DFT results

Crystal; Symmetry; Method; Reflectance (450 nm) [%]; Reflectance (550 nm) [%]; Reflectance (633 nm) [%]; Reflectance (650 nm) [%]
Ga2 La1 Pt1; No. 63; r2SCAN; 46; 45; 46; 48
K2 S1 Se1 Tl1; No. 11; r2SCAN+rVV10; 16; 14; 31; 33
Au2 Pd1 Pt1; No. 160; r2SCAN; 59; 65; 65; 65
Al1 Ru1 U1; No. 189; r2SCAN; 54; 55; 56; 56